Simulation summary

LaPt₂Au₃ intermetallic (#191) | r²SCAN | electric field gradient V_zz at La: 16.5 ×10²¹ V/m² | EFG asymmetry parameter η at the La site: 0.00 | absolute value of the nuclear quadrupole coupling constant of lanthanum: 82.3 MHz | max. NQR freq. (La): 17.6 MHz